First-principles data

formula; symmetry; functional; remark; ΔH_mix relative to Li2CdGeS4 (I-42m) and Li2ZnGeS4 (I-42m) [meV/atom]
Li4ZnCdGe2S8; Amm2, #38; BLYP+D3; doubtful: it includes the strain energy of another functional's geometry; 4.781